DFT results

Compound; Symmetry; Functional; Remark; Result
RuGa3; P42/mnm; HSE06 + spin-orbit coupling; -; "thermopower of the undoped material at 600 K assuming DOS-proportional scattering 442 μV K⁻¹; thermopower of the undoped material at 900 K assuming DOS-proportional scattering 348 μV K⁻¹"
SrPtGe3; I4mm; r2SCAN + spin-orbit coupling; The undoped crystal's own electrons and holes change the coefficient by 10 μV/K or more up to 10²¹ per cm³ at 300 K, up to 10²¹ at 600 K and up to 10²¹ at 900 K, and the second set's often at heavier doping and lower temperature too. Those values, of which some even have their sign reversed, hang on the overlap, and on giving electrons and holes the same relaxation time. HSE06 gives these bands no gap; "thermopower of the undoped material at 300 K assuming DOS-proportional scattering -3 μV K⁻¹; thermopower of the undoped material at 600 K assuming DOS-proportional scattering -3 μV K⁻¹; thermopower of the undoped material at 900 K assuming DOS-proportional scattering -6 μV K⁻¹"
NaAlGe; P4/nmm; HSE06 + spin-orbit coupling; -; "thermopower of the undoped material at 300 K assuming DOS-proportional scattering -47 μV K⁻¹; thermopower of the undoped material at 600 K assuming DOS-proportional scattering -60 μV K⁻¹; thermopower of the undoped material at 900 K assuming DOS-proportional scattering -48 μV K⁻¹"
Y2SnTe4; C2/m; r2SCAN + spin-orbit coupling; The undoped crystal's own electrons and holes change the coefficient by 10 μV/K or more up to 10¹⁸ per cm³ at 600 K and up to 10¹⁹ at 900 K, and the second set's often at heavier doping and lower temperature too. Those values, of which some even have their sign reversed, hang on the gap, and on giving electrons and holes the same relaxation time. r2SCAN usually makes a gap too narrow. HSE06 gives these bands a gap of 0.77 eV; "thermopower of the undoped material at 300 K assuming DOS-proportional scattering -157 μV K⁻¹; thermopower of the undoped material at 600 K assuming DOS-proportional scattering -3 μV K⁻¹; thermopower of the undoped material at 900 K assuming DOS-proportional scattering 1 μV K⁻¹"
BaAg2SiTe2Se2; C2; HSE06 + spin-orbit coupling; -; "thermopower of the undoped material at 600 K assuming DOS-proportional scattering 168 μV K⁻¹; thermopower of the undoped material at 900 K assuming DOS-proportional scattering 130 μV K⁻¹"
NaPd3Si2; Imm2; r2SCAN + spin-orbit coupling; The undoped crystal's own electrons and holes change the coefficient by 10 μV/K or more up to 10²¹ per cm³ at 300 K, up to 10²¹ at 600 K and up to 10²¹ at 900 K, and the second set's often at heavier doping and lower temperature too. Those values, of which some even have their sign reversed, hang on the overlap, and on giving electrons and holes the same relaxation time. HSE06 gives these bands no gap; "thermopower of the undoped material at 300 K assuming DOS-proportional scattering -13 μV K⁻¹; thermopower of the undoped material at 600 K assuming DOS-proportional scattering -17 μV K⁻¹; thermopower of the undoped material at 900 K assuming DOS-proportional scattering -20 μV K⁻¹"
TlNdSe2; R-3m; hybrid DFT (HSE06); -; thermopower of the undoped material at 900 K assuming DOS-proportional scattering 893 μV K⁻¹
YbCdGe; P-62m; r2SCAN + spin-orbit coupling; The undoped crystal's own electrons and holes change the coefficient by 10 μV/K or more up to 10²¹ per cm³ at 300 K, up to 10²¹ at 600 K and up to 10²¹ at 900 K, and the second set's often at heavier doping and lower temperature too. Those values, of which some even have their sign reversed, hang on the overlap, and on giving electrons and holes the same relaxation time. r2SCAN can close a real gap; "thermopower of the undoped material at 300 K assuming DOS-proportional scattering -73 μV K⁻¹; thermopower of the undoped material at 600 K assuming DOS-proportional scattering -73 μV K⁻¹; thermopower of the undoped material at 900 K assuming DOS-proportional scattering -76 μV K⁻¹"
BaAg2O4; I41/a; r2SCAN + spin-orbit coupling; "The undoped crystal's own electrons and holes change the coefficient by 10 μV/K or more up to 10¹⁹ per cm³ at 900 K, and the second set's often at heavier doping and lower temperature too. Those values hang on the gap, and on giving electrons and holes the same relaxation time. r2SCAN usually makes a gap too narrow; The holes are so heavy that they may hop rather than move in bands, which the calculation assumes"; "thermopower of the undoped material at 600 K assuming DOS-proportional scattering -159 μV K⁻¹; thermopower of the undoped material at 900 K assuming DOS-proportional scattering -245 μV K⁻¹"
2H-WS2; -; HSE06 + spin-orbit coupling; -; thermopower of the undoped material at 900 K assuming DOS-proportional scattering 742 μV K⁻¹
AgCuCdSnSe4; I-4; r2SCAN + spin-orbit coupling; The undoped crystal's own electrons and holes change the coefficient by 10 μV/K or more up to 10¹⁹ per cm³ at 300 K, up to 10²⁰ at 600 K and up to 10²⁰ at 900 K, and the second set's often at heavier doping and lower temperature too. Those values, of which some even have their sign reversed, hang on the gap, and on giving electrons and holes the same relaxation time. r2SCAN usually makes a gap too narrow. HSE06 gives these bands a gap of 0.56 eV; "thermopower of the undoped material at 300 K assuming DOS-proportional scattering -35 μV K⁻¹; thermopower of the undoped material at 600 K assuming DOS-proportional scattering -24 μV K⁻¹; thermopower of the undoped material at 900 K assuming DOS-proportional scattering -17 μV K⁻¹"
BiInS2; R-3m; HSE06 + spin-orbit coupling; -; "thermopower of the undoped material at 300 K assuming DOS-proportional scattering 0 μV K⁻¹; thermopower of the undoped material at 900 K assuming DOS-proportional scattering 1 μV K⁻¹"
Ga4SnSb2Te; I-42m; HSE06 + spin-orbit coupling; -; "thermopower of the undoped material at 600 K assuming DOS-proportional scattering -513 μV K⁻¹; thermopower of the undoped material at 900 K assuming DOS-proportional scattering -342 μV K⁻¹"
YAsTe; Pnma; r2SCAN + spin-orbit coupling; The undoped crystal's own electrons and holes change the coefficient by 10 μV/K or more up to 10²¹ per cm³ at 300 K, up to 10²¹ at 600 K and up to 10²¹ at 900 K, and the second set's often at heavier doping and lower temperature too. Those values, of which some even have their sign reversed, hang on the overlap, and on giving electrons and holes the same relaxation time. r2SCAN can close a real gap. HSE06 gives these bands no gap; "thermopower of the undoped material at 300 K assuming DOS-proportional scattering -71 μV K⁻¹; thermopower of the undoped material at 600 K assuming DOS-proportional scattering -91 μV K⁻¹; thermopower of the undoped material at 900 K assuming DOS-proportional scattering -91 μV K⁻¹"
Ca6Si2NF; Fm-3m; r2SCAN + spin-orbit coupling; The undoped crystal's own electrons and holes change the coefficient by 10 μV/K or more up to 10¹⁸ per cm³ at 600 K and up to 10¹⁹ at 900 K, and the second set's often at heavier doping and lower temperature too. Those values hang on the gap, and on giving electrons and holes the same relaxation time. r2SCAN usually makes a gap too narrow. HSE06 gives these bands a gap of 0.66 eV; "thermopower of the undoped material at 300 K assuming DOS-proportional scattering -217 μV K⁻¹; thermopower of the undoped material at 600 K assuming DOS-proportional scattering -82 μV K⁻¹; thermopower of the undoped material at 900 K assuming DOS-proportional scattering -40 μV K⁻¹"
β-PbO2; -; r2SCAN + spin-orbit coupling; The undoped crystal's own electrons and holes change the coefficient by 10 μV/K or more up to 10²⁰ per cm³ at 300 K, up to 10²¹ at 600 K and up to 10²¹ at 900 K, and the second set's often at heavier doping and lower temperature too. Those values, of which some even have their sign reversed, hang on the overlap, and on giving electrons and holes the same relaxation time. r2SCAN can close a real gap. HSE06 gives these bands a gap of 0.07 eV; "thermopower of the undoped material at 300 K assuming DOS-proportional scattering -165 μV K⁻¹; thermopower of the undoped material at 600 K assuming DOS-proportional scattering -98 μV K⁻¹; thermopower of the undoped material at 900 K assuming DOS-proportional scattering -66 μV K⁻¹"
BaCaMgBi2; Cmc21; HSE06 + spin-orbit coupling; -; "thermopower of the undoped material at 300 K assuming DOS-proportional scattering 174 μV K⁻¹; thermopower of the undoped material at 600 K assuming DOS-proportional scattering 78 μV K⁻¹; thermopower of the undoped material at 900 K assuming DOS-proportional scattering 40 μV K⁻¹"
Sb2OSe2; C2/m; r2SCAN + spin-orbit coupling; The undoped crystal's own electrons and holes change the coefficient by 10 μV/K or more up to 10¹⁹ per cm³ at 900 K, and the second set's often at heavier doping and lower temperature too. Those values, of which some even have their sign reversed, hang on the gap, and on giving electrons and holes the same relaxation time. r2SCAN usually makes a gap too narrow. HSE06 gives these bands a gap of 1.35 eV; "thermopower of the undoped material at 600 K assuming DOS-proportional scattering -920 μV K⁻¹; thermopower of the undoped material at 900 K assuming DOS-proportional scattering -653 μV K⁻¹"
SnTe2S6; C2/m; HSE06 + spin-orbit coupling; -; "thermopower of the undoped material at 600 K assuming DOS-proportional scattering -910 μV K⁻¹; thermopower of the undoped material at 900 K assuming DOS-proportional scattering -592 μV K⁻¹"
SrMg2P2; P-3m1; r2SCAN + spin-orbit coupling; -; thermopower of the undoped material at 900 K assuming DOS-proportional scattering -589 μV K⁻¹
NiPd3S4; P42/m; r2SCAN + spin-orbit coupling; The undoped crystal's own electrons and holes change the coefficient by 10 μV/K or more up to 10¹⁸ per cm³ at 300 K, up to 10²⁰ at 600 K and up to 10²¹ at 900 K, and the second set's often at heavier doping and lower temperature too. Those values, of which some even have their sign reversed, hang on the gap, and on giving electrons and holes the same relaxation time. r2SCAN usually makes a gap too narrow. HSE06 gives these bands a gap of 1.06 eV; "thermopower of the undoped material at 300 K assuming DOS-proportional scattering -416 μV K⁻¹; thermopower of the undoped material at 600 K assuming DOS-proportional scattering -249 μV K⁻¹; thermopower of the undoped material at 900 K assuming DOS-proportional scattering -170 μV K⁻¹"
Th3P4; I-43d; HSE06 + spin-orbit coupling; -; "thermopower of the undoped material at 300 K assuming DOS-proportional scattering -833 μV K⁻¹; thermopower of the undoped material at 600 K assuming DOS-proportional scattering -455 μV K⁻¹; thermopower of the undoped material at 900 K assuming DOS-proportional scattering -312 μV K⁻¹"
Mg2Mo3O8; P63mc; HSE06 + spin-orbit coupling; -; thermopower of the undoped material at 900 K assuming DOS-proportional scattering -582 μV K⁻¹
Ba2Ni3O8; C2/m; r2SCAN+U + spin-orbit coupling; The undoped crystal's own electrons and holes change the coefficient by 10 μV/K or more up to 10¹⁸ per cm³ at 600 K and up to 10¹⁹ at 900 K, and the second set's often at heavier doping and lower temperature too. Those values hang on the gap, and on giving electrons and holes the same relaxation time. HSE06 gives these bands a gap of 2.23 eV; "thermopower of the undoped material at 600 K assuming DOS-proportional scattering 186 μV K⁻¹; thermopower of the undoped material at 900 K assuming DOS-proportional scattering 86 μV K⁻¹"